Compound, Symmetry, Functional, Result
intermetallic Sc5Co2In4, Pbam, r2SCAN, cell volume (22 atoms) 430.4 Å³
Ge1 In1 Te3, P-31m, r2SCAN+D3(BJ), cell volume (10 atoms) 319.5 Å³
intermetallic CuNi3Al6, Amm2, HISS, conventional cell volume (Z = 2) 253.3 Å³
Ti5MoN6 (titanium molybdenum nitride), P-3m1, r2SCAN, volume of the conventional unit cell (12 atoms) 114.8 Å³; volume per atom 9.566 Å³
PrPd2Ga, Pnma, r2SCAN, conventional cell volume (Z = 4) 310.9 Å³; volume per atom 19.43 Å³
Al1 As4 Ga3 In2 Sb2, Cm, MACE-MPA-0 (machine-learned potential), volume of the unit cell (24 atoms) 667.8 Å³
MgHg3Te4, P-4m2, revTPSS, conventional cell volume 281.6 Å³; number of formula units Z 1; volume per atom 35.20 Å³
Y3Al3Cr2O12 (yttrium aluminum chromium oxide), Ia-3d, r2SCAN, unit cell volume 1787 Å³; number of atoms in the cell 160; volume per atom 11.17 Å³
Au1 Bi1 O1 Te1, Cmme, vdW-DF3-opt1, cell volume V (16 atoms) 345.0 Å³; volume per atom 21.56 Å³
intermetallic WCr3Pt4, C2/m, r2SCAN, unit-cell volume (16 atoms) 238.1 Å³
Al2B4N5As, R3, N12, volume of the conventional unit cell (hexagonal axes) 317.2 Å³; number of formula units Z 3
ScPt2, I41/amd, r2SCAN, unit cell volume (24 atoms) 391.2 Å³
CaNdMn2O6, Pmn21, PBE+U, cell volume V 230.4 Å³; number of formula units Z 2; volume per atom 11.52 Å³
intermetallic Ti4MnFe3, P4/mmm, r2SCAN, unit cell volume (Z = 1) 102.6 Å³
AgInSe2, R-3m, HSEsol, unit cell volume (hexagonal axes) 261.1 Å³; number of formula units Z 3; volume per atom 21.76 Å³
TlGaSe2-type TlInS2, -, HSE06, conventional cell volume (64 atoms) 1884 Å³; volume per atom 29.43 Å³
LuAu2, P6/mmm, BEEF-vdW, unit cell volume (3 atoms) 65.01 Å³
CuZnCl3 (copper zinc chloride), Cmc2_1, PET-MAD-S 1.6+D3(BJ) (machine-learned potential), conventional cell volume (20 atoms) 427.0 Å³
MgZn7S4Se4, P3m1, r2SCAN, unit cell volume 345.0 Å³; number of formula units Z 1
Ag1 As2 Ga3 Se2, P-4m2, LDA, volume of the unit cell 184.4 Å³; number of formula units Z 1
Nb2PbC (niobium lead carbide), P6_3/mmc, PBEsol, cell volume 129.2 Å³; number of formula units Z 2; volume per atom 16.15 Å³
orthorhombic MnP, Pnma, r2SCAN, cell volume V (Z = 4) 98.72 Å³; volume per atom 12.34 Å³
O56 Pd1 S8 Te15, P1, r2SCAN+rVV10, cell volume (80 atoms) 1130 Å³
As1 F6 In1, R-3, r2SCAN+rVV10, cell volume V (hexagonal axes) 346.3 Å³; number of atoms in the cell 24